Calculated properties

[HSE06] InCdLiTe3 (No. 1): volume of the unit cell (6 atoms) = 203.0 Å³
[MS1] CuAu3 (No. 139): unit cell volume = 124.9 Å³, number of formula units Z = 2, volume per atom = 15.61 Å³
[optB86b-vdW] RbLiZnSe2 (I-4m2): unit-cell volume = 240.6 Å³, number of formula units Z = 2
[PBEsol] InRbS2 (No. 140): unit cell volume (Z = 4) = 425.1 Å³
[r²SCAN+rVV10] NpKPo2 (No. 166): unit cell volume (hexagonal axes, Z = 3) = 471.2 Å³, volume per atom = 39.27 Å³
[r2SCAN] In6Ni9La2Sr (No. 191): cell volume (Z = 1) = 326.2 Å³, volume per atom = 18.12 Å³
[r²SCAN+U] VP2O6 (No. 15): cell volume V (Z = 4) = 420.8 Å³, volume per atom = 11.69 Å³
[r2SCAN] Cr2GeN (No. 63): unit-cell volume (16 atoms) = 187.7 Å³
[PET-MAD-S 1.6 (machine-learned potential)] Al3GaAs2N6 (No. 156): volume of the unit cell = 150.3 Å³, number of formula units Z = 1
[r²SCAN+rVV10] C16H12Ca3N2O16 (P-1): unit-cell volume (49 atoms) = 521.9 Å³
[r²SCAN+rVV10] Bi2Pt (No. 157): unit cell volume (Z = 3) = 234.0 Å³
[PBE] HfZrO4 (No. 11): unit cell volume = 142.5 Å³, number of formula units Z = 2
[PBEsol] URbO3Cl (No. 11): conventional cell volume (12 atoms) = 248.7 Å³
[r2SCAN] Cr9Cd3TeS15 (No. 1): volume of the unit cell = 548.5 Å³, number of atoms in the cell = 28, volume per atom = 19.59 Å³
[PBEsol] thiospinel Cr2FeS4: cell volume V (56 atoms) = 911.5 Å³, volume per atom = 16.28 Å³
[PET-OMat-S (machine-learned potential)] Ga2TeS (P4/mmm): cell volume = 90.31 Å³, number of formula units Z = 1